Crystal & Symmetry & Functional & Vibrational entropy (50 K) [J/(mol K)] & Vibrational entropy (100 K) [J/(mol K)] & Vibrational entropy (200 K) [J/(mol K)] & Vibrational entropy (298 K) [J/(mol K)] & Vibrational entropy (600 K) [J/(mol K)] & Vibrational entropy (1000 K) [J/(mol K)] \\
\hline
C6 Fe1 K1 N3 O3 & R-3 & r2SCAN+rVV10 & 55 & 126 & 239 & 329 & 515 & 671 \\